{"compound": "CaCu2AgAs2", "space_group": "P-3m1, no. 164", "method": "r2SCAN meta-GGA", "energy above the convex hull [meV atom⁻¹]": 70, "cohesive energy per atom [eV atom⁻¹]": 3.50, "Fermi-level density of states [per eV per atom]": 0.49, "bare electronic specific heat coefficient γ [mJ/(mol K²)]": 6.90, "crystal density [g/cm³]": 6.47}
{"compound": "TiV", "space_group": "P21/m, no. 11", "measured": "Ti0.5V0.5 (alloy, bcc, Im-3m): Sommerfeld coefficient 10.5 mJ/(mol K²)", "method": "r2SCAN meta-GGA", "energy above the convex hull [meV atom⁻¹]": 50, "cohesive energy per atom [eV atom⁻¹]": 4.64, "Fermi-level density of states [per eV per atom]": 1.07, "bare electronic specific heat coefficient γ [mJ/(mol K²)]": 5.02, "crystal density [g/cm³]": 5.17}
{"compound": "CaFe2AsP", "space_group": "I4mm, no. 107", "method": "r2SCAN meta-GGA", "energy above the convex hull [meV atom⁻¹]": 47, "cohesive energy per atom [eV atom⁻¹]": 4.20, "Fermi-level density of states [per eV per atom]": 0.14, "bare electronic specific heat coefficient γ [mJ/(mol K²)]": 1.65, "crystal density [g/cm³]": 4.93}
{"compound": "HfNb2Si2", "space_group": "P4/mbm, no. 127", "method": "r2SCAN meta-GGA", "energy above the convex hull [meV atom⁻¹]": 10, "cohesive energy per atom [eV atom⁻¹]": 6.52, "Fermi-level density of states [per eV per atom]": 0.21, "bare electronic specific heat coefficient γ [mJ/(mol K²)]": 2.45, "crystal density [g/cm³]": 8.51, "E_form (SOC) [eV atom⁻¹]": -0.806}
{"compound": "ZrFe2B2", "space_group": "I4/mmm", "method": "r2SCAN meta-GGA", "energy above the convex hull [meV atom⁻¹]": 89, "cohesive energy per atom [eV atom⁻¹]": 6.03, "Fermi-level density of states [per eV per atom]": 0.29, "bare electronic specific heat coefficient γ [mJ/(mol K²)]": 3.45, "crystal density [g/cm³]": 6.99}
{"compound": "ScAgZnGa", "space_group": "F-43m, no. 216", "method": "r2SCAN meta-GGA", "energy above the convex hull [meV atom⁻¹]": 149, "cohesive energy per atom [eV atom⁻¹]": 3.12, "Fermi-level density of states [per eV per atom]": 0.37, "bare electronic specific heat coefficient γ [mJ/(mol K²)]": 3.48, "crystal density [g/cm³]": 7.08}
{"compound": "Cu7ZnSi2", "space_group": "I4/mmm, no. 139", "method": "r2SCAN meta-GGA", "energy above the convex hull [meV atom⁻¹]": 87, "cohesive energy per atom [eV atom⁻¹]": 3.81, "Fermi-level density of states [per eV per atom]": 0.25, "bare electronic specific heat coefficient γ [mJ/(mol K²)]": 6.0, "crystal density [g/cm³]": 7.22}
{"compound": "FeNi2Pt", "space_group": "P4/mmm, no. 123", "method": "r2SCAN meta-GGA", "energy above the convex hull [meV atom⁻¹]": 0.0, "cohesive energy per atom [eV atom⁻¹]": 5.16, "Fermi-level density of states [per eV per atom]": 0.55, "bare electronic specific heat coefficient γ [mJ/(mol K²)]": 5.12, "crystal density [g/cm³]": 12.47, "E_form (SOC) [eV atom⁻¹]": -0.238}
{"compound": "Ca5Pt2Au", "space_group": "I4/mcm", "method": "r2SCAN meta-GGA", "energy above the convex hull [meV atom⁻¹]": 0.0, "cohesive energy per atom [eV atom⁻¹]": 3.99, "Fermi-level density of states [per eV per atom]": 0.58, "bare electronic specific heat coefficient γ [mJ/(mol K²)]": 10.88, "crystal density [g/cm³]": 6.22, "E_form (SOC) [eV atom⁻¹]": -0.815}
{"compound": "Sr2PtZn7", "space_group": "P-4m2, no. 115", "method": "r2SCAN meta-GGA", "energy above the convex hull [meV atom⁻¹]": 58, "cohesive energy per atom [eV atom⁻¹]": 2.31, "Fermi-level density of states [per eV per atom]": 0.45, "bare electronic specific heat coefficient γ [mJ/(mol K²)]": 10.5, "crystal density [g/cm³]": 6.94, "E_form (SOC) [eV atom⁻¹]": -0.342}
{"compound": "La5Si2Te", "space_group": "I4/mcm", "method": "r2SCAN meta-GGA", "energy above the convex hull [meV atom⁻¹]": 42, "cohesive energy per atom [eV atom⁻¹]": 4.80, "Fermi-level density of states [per eV per atom]": 0.67, "bare electronic specific heat coefficient γ [mJ/(mol K²)]": 12.64, "crystal density [g/cm³]": 6.04, "E_form (SOC) [eV atom⁻¹]": -0.887}
{"compound": "MgCu2-type YPt2", "method": "r2SCAN meta-GGA", "energy above the convex hull [meV atom⁻¹]": 45, "cohesive energy per atom [eV atom⁻¹]": 6.33, "Fermi-level density of states [per eV per atom]": 0.45, "bare electronic specific heat coefficient γ [mJ/(mol K²)]": 3.21, "crystal density [g/cm³]": 14.23, "E_form (SOC) [eV atom⁻¹]": -1.157}
{"compound": "Ir2Ga2Si", "space_group": "P-3m1", "method": "r2SCAN meta-GGA", "energy above the convex hull [meV atom⁻¹]": 100, "cohesive energy per atom [eV atom⁻¹]": 5.41, "Fermi-level density of states [per eV per atom]": 0.38, "bare electronic specific heat coefficient γ [mJ/(mol K²)]": 4.45, "crystal density [g/cm³]": 12.08, "E_form (SOC) [eV atom⁻¹]": -0.476}
{"compound": "NiRh2Cu", "space_group": "P4mm, no. 99", "method": "r2SCAN meta-GGA", "energy above the convex hull [meV atom⁻¹]": 60, "cohesive energy per atom [eV atom⁻¹]": 4.80, "Fermi-level density of states [per eV per atom]": 1.05, "bare electronic specific heat coefficient γ [mJ/(mol K²)]": 9.88, "crystal density [g/cm³]": 10.91}
{"compound": "Ta3V8Al", "space_group": "R3m, no. 160", "method": "r2SCAN meta-GGA", "energy above the convex hull [meV atom⁻¹]": 102, "cohesive energy per atom [eV atom⁻¹]": 5.48, "Fermi-level density of states [per eV per atom]": 1.04, "bare electronic specific heat coefficient γ [mJ/(mol K²)]": 29.4, "crystal density [g/cm³]": 9.17, "E_form (SOC) [eV atom⁻¹]": -0.083}
{"compound": "Rb5GaAs2", "space_group": "R-3m, no. 166", "method": "r²SCAN+rVV10", "energy above the convex hull [meV atom⁻¹]": 133, "cohesive energy per atom [eV atom⁻¹]": 2.02, "Fermi-level density of states [per eV per atom]": 0.34, "bare electronic specific heat coefficient γ [mJ/(mol K²)]": 6.40, "crystal density [g/cm³]": 2.35}
{"compound": "RbAuBi2", "space_group": "P2/m, no. 10", "method": "r²SCAN+rVV10", "energy above the convex hull [meV atom⁻¹]": 21, "cohesive energy per atom [eV atom⁻¹]": 2.70, "Fermi-level density of states [per eV per atom]": 0.22, "bare electronic specific heat coefficient γ [mJ/(mol K²)]": 2.04, "crystal density [g/cm³]": 8.41, "E_form (SOC) [eV atom⁻¹]": -0.259}
{"compound": "NiPt14Sb", "space_group": "Cmmm", "method": "r2SCAN meta-GGA", "energy above the convex hull [meV atom⁻¹]": 34, "cohesive energy per atom [eV atom⁻¹]": 5.48, "Fermi-level density of states [per eV per atom]": 0.84, "bare electronic specific heat coefficient γ [mJ/(mol K²)]": 31.8, "crystal density [g/cm³]": 19.46, "E_form (SOC) [eV atom⁻¹]": -0.037}
{"compound": "TiVMnFe", "space_group": "P4mm, no. 99", "method": "r2SCAN meta-GGA", "energy above the convex hull [meV atom⁻¹]": 61, "cohesive energy per atom [eV atom⁻¹]": 4.48, "Fermi-level density of states [per eV per atom]": 0.56, "bare electronic specific heat coefficient γ [mJ/(mol K²)]": 5.32, "crystal density [g/cm³]": 6.53}
{"compound": "Ca2PtGe2", "space_group": "C2/m", "method": "r2SCAN meta-GGA", "energy above the convex hull [meV atom⁻¹]": 1, "cohesive energy per atom [eV atom⁻¹]": 4.42, "Fermi-level density of states [per eV per atom]": 0.32, "bare electronic specific heat coefficient γ [mJ/(mol K²)]": 3.80, "crystal density [g/cm³]": 6.44, "E_form (SOC) [eV atom⁻¹]": -0.891}
{"compound": "VMoN2", "space_group": "P63/mmc", "method": "r2SCAN meta-GGA", "energy above the convex hull [meV atom⁻¹]": 38, "cohesive energy per atom [eV atom⁻¹]": 5.88, "Fermi-level density of states [per eV per atom]": 0.36, "bare electronic specific heat coefficient γ [mJ/(mol K²)]": 3.36, "crystal density [g/cm³]": 7.64}
{"compound": "Fe3Ni12Al", "space_group": "P4/mmm", "method": "r2SCAN meta-GGA", "energy above the convex hull [meV atom⁻¹]": 0.0, "cohesive energy per atom [eV atom⁻¹]": 4.79, "Fermi-level density of states [per eV per atom]": 0.52, "bare electronic specific heat coefficient γ [mJ/(mol K²)]": 19.7, "crystal density [g/cm³]": 8.58}
{"compound": "Y8Ni", "space_group": "P-62m, no. 189", "method": "r2SCAN meta-GGA", "energy above the convex hull [meV atom⁻¹]": 35, "cohesive energy per atom [eV atom⁻¹]": 4.24, "Fermi-level density of states [per eV per atom]": 1.14, "bare electronic specific heat coefficient γ [mJ/(mol K²)]": 24.12, "crystal density [g/cm³]": 4.73}
{"compound": "SrNiGeN", "space_group": "P4/nmm", "method": "r2SCAN meta-GGA", "energy above the convex hull [meV atom⁻¹]": 0.0, "cohesive energy per atom [eV atom⁻¹]": 4.44, "Fermi-level density of states [per eV per atom]": 0.30, "bare electronic specific heat coefficient γ [mJ/(mol K²)]": 2.80, "crystal density [g/cm³]": 5.94}